DFT results

Calculations on FeCoO4 (space group Imm2) with HSE (remark: another spin order may be lower) yield a magnetic moment of 1.00 μB/formula unit.

With r2SCAN+U, we obtain for Ba3Ni2PtO9 (space group P63/mmc) a magnetic moment of 0.00 μB/formula unit.

With r²SCAN, we obtain for TlCuF6 (space group P-1) a magnetic moment of 0.00 μB/formula unit.

With r²SCAN, we obtain for TiNb2O3 (space group P4/mmm) a magnetic moment of 0.00 μB/formula unit.

With r2SCAN+SOC, we obtain for VIr (space group Pm-3m) a magnetic moment of 1.90 μB/formula unit.

Calculations on NaNdPdO3 (space group C2/m) with r²SCAN (remark: 4f moments left out) yield a magnetic moment of 0.00 μB/formula unit.

With r²SCAN, we obtain for NbMnFe4 (space group F-43m) a magnetic moment of 11.93 μB/formula unit.

With GGA-PBE, we obtain for cubic Pb2MgTeO6 a magnetic moment of 0.00 μB/formula unit.